Simulation summary

With SCAN, we obtain for cubic perovskite potassium magnesium chloride a theoretical band gap of 5.33 eV.

With HSE06@PBE, we obtain for layered hexagonal MoMgN2 (-2% biaxial strain in the (0001) plane) a theoretical band gap of 1.62 eV.

Calculations on antifluorite Li2S (Fm-3m) (+2.4% biaxial strain in the (111) plane, other dimensions held) with HSE06@PBE yield a theoretical band gap of 4.29 eV.

With r2SCAN+U, we obtain for nickel ferrite (NiFe2O4) (Pmma) a theoretical band gap of 1.22 eV.